compound & symmetry & case & functional & remark & result \\
\hline
TaHf$_5$C$_6$ & C2/m & - & r²SCAN & metallic, and in good metals electrons carry most of the heat & Wiedemann–Franz estimate of κ$_e$ at T = 300 K 52 W/mK; B/G 1.25; speed of longitudinal sound waves 6.47 km/s; transverse speed of sound 4.03 km/s; Debye velocity 4.44 km/s; Debye temperature 574 K; minimum phonon thermal conductivity 1.5 W/mK \\
Ta$_3$As & Pm$\bar{3}$n & constrained to the V$_3$As lattice & BEEF-vdW & doubtful & electronic DOS in a window of about ±0.2 eV centered on the Fermi energy 0.351 states/eV per atom \\
Ti$_3$HfC$_2$N$_2$ & Pmmm & - & LDA (VWN) & - & electronic DOS in a window of about ±0.2 eV centered on the Fermi energy 0.294 states/eV per atom \\
AlNbTe2I5 & C2/m & - & r²SCAN+rVV10 & - & average volume per atom 38.3 Å3/atom \\
AlTa$_8$ & I4/mmm & - & GGA-PBEsol & - & lowest zone-center optical phonon frequency (negative if imaginary) 62.69 cm^-1 \\
AlMgB$_4$ & Immm & - & r²SCAN & - & Mg-site V$_{zz}$ -0.35 ×10²¹ V/m²; quadrupole asymmetry parameter for magnesium 0.75; unsigned quadrupole coupling constant (QCC) of Mg 1.68 MHz; highest NQR transition frequency for Mg 0.463 MHz; Al-site V$_{zz}$ 0.56 ×10²¹ V/m²; quadrupole asymmetry parameter for aluminum 0.87 \\
beta-divanadium nitride & - & dilute solid solution of antimony & r²SCAN & it replaces V & ΔH$_{sol}$ at saturation 4.55 eV; volume change 8.7 Å³ per solute atom \\
RbTiF4 & Cmcm & - & r²SCAN+U & - & occupation n_4p per Rb atom 6.0; Rb 4p-band center vs. VBM (occupied states) -10.67 eV; occupation n_3d per Ti atom 1.9; Ti 3d-band center vs. VBM (occupied states) -3.54 eV; occupation n_2p per F atom 5.7; F 2p-band center vs. VBM (occupied states) -5.55 eV \\